Computed values

formula  symmetry  functional  result
In (indium)  Fm-3m, cubic  DFT (PBEsol)  unit-cell volume 101.7 Å³; number of atoms in the cell 4
Ga6PNSb4  C222, orthorhombic  hybrid DFT (HSE06)  cell volume V 570.3 Å³; number of atoms in the cell 24
Ruddlesden–Popper Ba3Zr2O7  -  rigid-ion Morse (force field)  volume of the unit cell (24 atoms) 386.5 Å³
Nb4CrFeB4  P4/m  PET-OMat-S (machine-learned potential)  cell volume V 114.9 Å³; number of atoms in the cell 10